DFT results

At the r2SCAN+rVV10 level, trigonal WMo$_{2}$Se$_{4}$S$_{2}$ (space group P3m1, trigonal) shows a mass density of 6.85 g/cm³.
According to r2SCAN with HSE06 band edges, crystalline MoTaC2 on amorphous Al2O3 with 2 O/nm² between them (remark: a learned potential made the glass; doubtful) has a barrier height Φ$_{Bp}$ of 3.213 eV.